| compound | symmetry | theory | result |
|---|---|---|---|
| rhombohedral Zn3NiTiSiO8 | R3m | DFT-PBEsol | unit cell volume (hexagonal axes) 421.9 Å³; number of atoms in the cell 42; volume per atom 10.04 Å³ |
| cadmium germanium diphosphide chalcopyrite | - | BEEF-vdW | unit cell volume 374.6 Å³; number of atoms in the cell 16 |